Computed values

ordered SrZr₀.₅Ti₀.₅O₃ (I4/m, no. 87) was studied in r2SCAN, where its unit cell volume equals 258.0 Å³ and its number of atoms in the cell equals 20. Within rSCAN, Nb₂WB₆ (R3̄m, no. 166) is found to have a unit cell volume (hexagonal axes) of 244.3 Å³ and a number of formula units Z of 3. Within AM05, LiBaBi (P6̄m2, no. 187) is found to have a unit cell volume of 98.86 Å³ and a number of formula units Z of 1. Within HSE06, Sn₃Bi₂Se₆ (P3̄1m, no. 162) is found to have a unit cell volume of 326.8 Å³, a number of formula units Z of 1 and a volume per atom of 29.71 Å³. Na₃Tl₃VI₈ (R3̄m, no. 166) was studied in r2SCAN+U+rVV10, where its unit cell volume (hexagonal axes, 45 atoms) equals 1728 Å³. CuCd₂InS₄ (I4̄2m, no. 121) was studied in HSE06, where its unit cell volume (16 atoms) equals 375.5 Å³ and its volume per atom equals 23.47 Å³. Within r2SCAN, Ca₂Ir₂Sn (C2/c, no. 15) is found to have a unit cell volume of 448.2 Å³ and a number of atoms in the cell of 20. InGa₂Al₃As₆ (P3m1, no. 156) was studied in PBEsol+SOC, where its unit cell volume equals 283.3 Å³ and its number of atoms in the cell equals 12. Co₄MgGe (P6̄m2, no. 187) was studied in SevenNet-l3i5 (machine-learned potential), where its unit cell volume equals 72.24 Å³ and its number of formula units Z equals 1. MgAu2O4 (I41/a) was studied in r2SCAN+D3(BJ), where its unit cell volume (Z = 4) equals 326.3 Å³ and its volume per atom equals 11.65 Å³. Mg2SiGeO6 (Cm) was studied in PBEsol, where its unit cell volume equals 209.6 Å³ and its number of formula units Z equals 2. Within PBEsol, B1 RbH is found to have a unit cell volume (8 atoms) of 208.2 Å³ and a volume per atom of 26.02 Å³. Within PBE+U, YNiSb (F4̄3m, no. 216) is found to have a unit cell volume (12 atoms) of 251.8 Å³. Within r2SCAN, Zr₂NbAl (Cmcm, no. 63) is found to have a unit cell volume (16 atoms) of 316.8 Å³. Within OFR2, USn (P4/mmm, no. 123) (remark: doubtful: it relaxed to a cell whose proportions differ from the given one's by over 8%) is found to have a unit cell volume (Z = 1) of 48.61 Å³. Within PBE+U, inverse spinel Co₂SnO₄ (Imma, no. 74) is found to have a unit cell volume of 335.4 Å³ and a number of formula units Z of 4.